Calculated properties

According to PBEsol, As<sub>3</sub>B<sub>2</sub>GaInSb (space group Cm, monoclinic) has a volume of the conventional unit cell of 319.0 Å³, a number of formula units Z of 2 and a volume per atom of 19.94 Å³.

At the r2SCAN level, the cesium gallium hydride Cs<sub>2</sub>GaH<sub>5</sub> (space group I4mm, tetragonal) shows a volume of the conventional unit cell (Z = 2) of 337.4 Å³.

At the PBE level, hcp nickel shows a volume of the conventional unit cell of 21.83 Å³ and a number of atoms in the cell of 2.

At the HSE06 level, AsSO3F (space group P21/m) shows a volume of the conventional unit cell of 212.6 Å³ and a number of atoms in the cell of 12.

At the r2SCAN+U level, the titanium tantalum oxide Ti<sub>3</sub>TaO<sub>8</sub> (space group P1, triclinic) shows a volume of the conventional unit cell of 129.1 Å³ and a number of formula units Z of 1.

According to r2SCAN+rVV10, NiSe2I2Br4 (space group P-1) has a volume of the conventional unit cell of 288.4 Å³ and a number of formula units Z of 1.

According to r2SCAN+rVV10, BeAl2Sn2N4 (space group Pmc21) has a volume of the conventional unit cell (72 atoms) of 926.6 Å³.

At the PBEsol level, BP<sub>2</sub>Sc (space group P-3m1, trigonal) shows a volume of the conventional unit cell of 117.6 Å³ and a number of formula units Z of 2.

At the PET-MAD-S 1.6 (machine-learned potential) level, the sodium aluminum silicide NaAlSi (space group P4/nmm, tetragonal) shows a volume of the conventional unit cell of 123.6 Å³ and a number of atoms in the cell of 6.

According to PBEsol, Ti6HfNb2In3 (space group Cmmm) has a volume of the conventional unit cell (Z = 2) of 434.2 Å³ and a volume per atom of 18.09 Å³.

According to PBE, ScMnRh<sub>2</sub> intermetallic (space group Fm-3m, cubic) has a volume of the conventional unit cell of 246.1 Å³, a number of formula units Z of 4 and a volume per atom of 15.38 Å³.

At the r2SCAN+D4 level, Li4Pt(C6H4O2N)(C6H4O3N)3·4H2O (space group P1) shows a volume of the conventional unit cell of 682.6 Å³ and a number of formula units Z of 1.